Calculated properties

[HSE06 with spin–orbit coupling] ZnSe/MgS interface, strained to MgS (110): ΔEc (MgS relative to ZnSe) = 0.594 eV, ΔEv (ZnSe relative to MgS) = 1.621 eV, calculated band gap of ZnSe = 2.323 eV, calculated band gap of MgS = 4.539 eV
[HSE06] Li₄NCl (space group R3̄m): magnetization M = 0.00 μB per atom
[r²SCAN] orthorhombic Ba(H₂PO₄)₂: effective mass of electrons = 0.51 m₀
[r2SCAN+rVV10] C₈H₁₀O₅ (space group P2₁): energy above the ground-state hull = 297 meV/atom, E_coh = 4.72 eV/atom, density ρ = 1.63 g/cm³
[r²SCAN] Y2PtAs2 (space group P63mc), (11-20) surface, 8.5 Å film (remark: doubtful): surface ionization energy = 4.00 eV
[r2SCAN+D4] magnesium bismuth oxide (MgBiO₃) (space group R3̄): ε(0) = 21.5
[HSEsol+SOC] PdAu₂Al₆ intermetallic (space group Immm), (001) facet, 19.0 Å thick layer: calculated bandgap = 0.00 eV
[G0W0+BSE] CCl₃F₃Ge (space group C2/m): Eb^exc of the direct-exciton ground state = 2.879 eV, lowest dipole-allowed exciton energy = 6.220 eV, refractive index n at 589 nm with electron-hole interaction = 1.538
[r2SCAN+rVV10] Pt2SnBi2 (space group P21/m): NN Pt–Sn separation = 2.66 angstrom, NN Pt–Bi separation = 2.73 angstrom
[r²SCAN] La₁₂ZnSn₃ intermetallic (space group P4/mmm): bulk modulus K = 41 GPa
[r2SCAN+rVV10] P6/mmm ThNi2(0001) on Cmcm NiB(010), fit 3: work of interfacial separation = 3.99 J/m2, shortest interatomic distance across the interface = 1.99 angstrom, ΔΦ (ThNi₂ relative to NiB) = -0.378 eV
[r²SCAN] ScMo₂Al intermetallic (space group P4mm): bulk modulus K = 141 GPa
[r²SCAN] bismuth zinc oxide (BiZnO₃) (space group R3): NN Zn–O separation = 2.02 angstrom, NN Bi–O separation = 2.11 angstrom
[r2SCAN+rVV10] K2PdBrCl3 (space group Amm2): volume per atom = 29.0 Å³/atom
[r²SCAN] strontium cobalt arsenide (SrCo₂As₂) (space group I4/mmm), V_As×, in the arsenic-rich limit: unrelaxed formation energy E_f = 3.39 eV, change in net magnetic moment = 0.0 Bohr magnetons
[r²SCAN] barium magnesium gallium germanide (BaMg₂GaGe) (space group I4mm): imaginary part of the interband dielectric function at 0.5 eV = 10, imaginary part of the interband dielectric function at 0.75 eV = 11, imaginary part of the interband dielectric function at 1 eV = 19, imaginary part of the interband dielectric function at 1.25 eV = 21, imaginary part of the interband dielectric function at 1.5 eV = 21, imaginary part of the interband dielectric function at 2 eV = 16
[r2SCAN with HSE06 band edges] monoclinic zirconium dioxide (space group P2₁/c), Naᵢ, at the defect's most favorable μ limit (remark: further charges may be stable): formation energy at the VBM for charge state +1 = -1.85 eV, formation energy at the VBM for charge state 0 = 2.84 eV
[HSE06] C10H9Br4N3Pt (space group P21/m): calculated bandgap = 1.93 eV
[r²SCAN] zinc-blende SiGe (space group F4̄3m), Sn_Ge-V_Si, long-range-ordered alloy: charge-state transition level (0/+) referenced to the VBM = 0.01 eV, charge-state transition level (−/0) referenced to the VBM = 0.25 eV, charge-state transition level (2−/−) referenced to the VBM = 0.51 eV
[r2SCAN+U] Li3Fe2(PO4)3 (space group P21/c): enthalpy of formation = -2.39 eV/atom
[r²SCAN] Cr₄AlC₂P (space group P6̄m2): principal EFG component Vzz at the Al site = -3.63 ×10²¹ V/m², asymmetry parameter η of the Al EFG tensor = 0.13, magnitude of CQ(Al) = 12.9 MHz, max. NQR freq. (Al) = 3.84 MHz, principal EFG component Vzz at the C site = 0.50 ×10²¹ V/m², asymmetry parameter η of the C EFG tensor = 0.39
[HSE06] potassium antimonide (K₃Sb₂) (space group C2/c), Sr_K (14-fold site), 1 out of 18 (remark: doubtful: the average over energy may be far from the value at the Fermi level itself, and can even change the other way): average DOS within approximately ±0.4 eV of the Fermi level = 0.541 states/eV per atom
[r2SCAN+rVV10] CuSe₂(010) (Pnnm)/Hf₃Te₂(001) (I4/mmm) stack: work of interfacial separation = 0.39 J/m2, shortest interatomic distance across the interface = 3.58 angstrom, ΔΦ (CuSe₂ relative to Hf₃Te₂) = 1.07 eV
[r²SCAN] Nb₅GaSn₂ intermetallic (space group I4/mcm): absorption cross section per unit volume of a small sphere in water from 400 to 700 nm = 13 μm²/μm³, absorption cross section per unit volume of a small sphere in water from 700 to 1350 nm = 4.7 μm²/μm³